DFT results

Formula; Space group; Theory; Result
FeTaSe3; Cmc21, no. 36; r²SCAN+rVV10; "volume of the conventional unit cell (Z = 4) 434.0 Å³; volume per atom 21.70 Å³"
YSc2InN4; R3m, no. 160; DFT-PBEsol; "volume of the conventional unit cell (hexagonal axes) 294.2 Å³; number of atoms in the cell 24; volume per atom 12.26 Å³"
Al5InN6; P31m; DFT-r2SCAN; "volume of the conventional unit cell (12 atoms) 133.7 Å³; volume per atom 11.14 Å³"
Tl3AgU2Se6; C2/m, no. 12; r²SCAN+rVV10; "volume of the conventional unit cell 679.4 Å³; number of formula units Z 2"
Li2CuFeF7; Imma, no. 74; PBE+U; volume of the conventional unit cell (Z = 4) 534.2 Å³
Pt3Bi4Te2; P31m; r²SCAN+D4; "volume of the conventional unit cell (Z = 1) 238.1 Å³; volume per atom 26.46 Å³"
CaGeF; R-3m, no. 166; DFT-r2SCAN; volume of the conventional unit cell (hexagonal axes, 18 atoms) 329.9 Å³
Zn24Cr7UN32; Cm, no. 8; DFT-r2SCAN; "volume of the conventional unit cell 1472 Å³; number of atoms in the cell 128"